{"compound": "Au4InPd7", "space_group": "P-43m", "method": "OFR2", "volume of the unit cell [Å³]": 227.8, "number of atoms in the cell": 12}
{"compound": "Zn3SeTe2", "space_group": "P63mc", "method": "PET-MAD-S 1.6 (machine-learned potential)", "unit-cell volume (12 atoms) [Å³]": 319.1, "volume per atom [Å³]": 26.59}
{"compound": "LaYTeO6", "space_group": "P212121", "method": "r2SCAN meta-GGA", "cell volume [Å³]": 504.7, "number of atoms in the cell": 36}
{"compound": "α-Ti", "space_group": "P63/mmc", "method": "PET-OMat-S (machine-learned potential)", "unit cell volume [Å³]": 34.64, "number of atoms in the cell": 2, "volume per atom [Å³]": 17.32}
{"compound": "LuAlSi", "space_group": "I41md", "method": "r2SCAN+SOC", "unit cell volume [Å³]": 229.7, "number of formula units Z": 4}
{"compound": "HfSiSe4", "space_group": "I41/amd", "method": "r2SCAN meta-GGA", "cell volume [Å³]": 586.9, "number of formula units Z": 4}
{"compound": "Zr2PdSb3", "space_group": "P-4m2", "method": "rev-vdW-DF2", "cell volume [Å³]": 134.3, "number of formula units Z": 1}
{"compound": "Rb2Ac2ZnTe5", "space_group": "Cmcm", "method": "r2SCAN+rVV10", "unit-cell volume [Å³]": 1630, "number of formula units Z": 4, "volume per atom [Å³]": 40.76}
{"compound": "TlAgTe2", "space_group": "I-42d", "method": "r2SCAN meta-GGA", "cell volume [Å³]": 564.2, "number of formula units Z": 4}
{"compound": "In4Al2N3As3", "space_group": "P3m1", "method": "SevenNet-l3i5 (machine-learned potential)", "unit cell volume [Å³]": 241.0, "number of formula units Z": 1}
{"compound": "B3AlP4", "space_group": "Cm", "method": "GGA-PBEsol", "cell volume V [Å³]": 217.0, "number of atoms in the cell": 16}
{"compound": "NaV2O4", "space_group": "Pmmn", "method": "r2SCAN+U", "unit cell volume [Å³]": 333.5, "number of atoms in the cell": 28}